Calculated properties

[r2SCAN] Ce2Sc3Si4 (Pnma): magnetic moment on the cerium atom = 0.95 μ_B